DFT results

HfAuLi₂ (F-43m) by LDA -> formation energy per atom -0.2 eV atom⁻¹